ScAuAgGa, (110) slab, ca. 9 Å thick; GGA-PBEsol; E<sub>vac</sub> − E<sub>F</sub> 4.1 eV
Sr<sub>6</sub>Si<sub>2</sub>O(0 0 1) surface (P2<sub>1</sub>/c), terminated by half a plane of O, with 2 Sr beneath; r²SCAN; E<sub>vac</sub> − E<sub>F</sub> 2.6 eV
Ni<sub>3</sub>Tl<sub>2</sub>S<sub>2</sub>(01-12) surface (R-3m), NiTl<sub>2</sub>-terminated, with S beneath; r²SCAN; E<sub>vac</sub> − E<sub>F</sub> 3.9 eV
Nb6O (C2/m), (110) surface, ending in half a plane of O over Nb; r²SCAN; E<sub>vac</sub> − E<sub>F</sub> 3.7 eV
MnNi3Ge2 (P21/m), (100) surface; r²SCAN; E<sub>vac</sub> − E<sub>F</sub> 4.8 eV
Si<sub>2</sub>Te, 2D sheet; PBEsol+D3; E<sub>vac</sub> − E<sub>F</sub> 3.8 eV
UNiAs<sub>2</sub>(1 0 1) surface (P4/nmm); r²SCAN; E<sub>vac</sub> − E<sub>F</sub> 4.5 eV
Heusler Fe<sub>2</sub>TiGa(1 1 0) surface, Fe<sub>2</sub>TiGa-terminated, with Fe<sub>2</sub>TiGa beneath; r²SCAN; E<sub>vac</sub> − E<sub>F</sub> 4.3 eV
AgCu<sub>2</sub>GaS<sub>4</sub>(1 1 0) surface (Pmn2<sub>1</sub>), 9.7 Å thick; GAM; E<sub>vac</sub> − E<sub>F</sub> 5.8 eV
Sc<sub>2</sub>InAl(1 0 2) surface (P4/mmm); r²SCAN; E<sub>vac</sub> − E<sub>F</sub> 4.0 eV
α′-Ag<sub>3</sub>In(1 1 0) surface (Pm-3m), terminated by half a plane of AgIn, with 2 Ag beneath; r²SCAN; E<sub>vac</sub> − E<sub>F</sub> 4.3 eV
LaPd<sub>4</sub>Sb(1 1 0) surface (Cmmm), Pd-terminated, with PdSb beneath; r²SCAN; E<sub>vac</sub> − E<sub>F</sub> 4.6 eV